We ran r2SCAN+U on tetragonal spinel cadmium manganite and found that its one-dimensional rms displacement of Cd atoms at 298 K is 0.086 Å, its one-dimensional rms displacement of Mn atoms at 298 K is 0.075 Å and its one-dimensional rms displacement of O atoms at 298 K is 0.084 Å.

We ran r2SCAN+rVV10 with HSE06 band edges on Sb on Sn's site in Cu2MgSnTe4 (I-4) and found that its (+1/0) charge transition level above the VBM is 0.32 eV and its (+1/0) charge transition level below the CBM is 0.39 eV.